Calculated properties

| Formula | Symmetry | Functional | ρ_calc [g/cm^3] | Formation energy ΔE_cp relative to the most competing phases [meV atom⁻¹] |
|---|---|---|---|---|
| cubic Cs2CdVBr6 | Fm-3m, No. 225 | r²SCAN+U+rVV10 | 4.77 | 46 |